1. ordered MgSe0.75Te0.25 (Cm, monoclinic): HSE06 mean distance from Mg to its 4 nearest neighbours 2.635 Å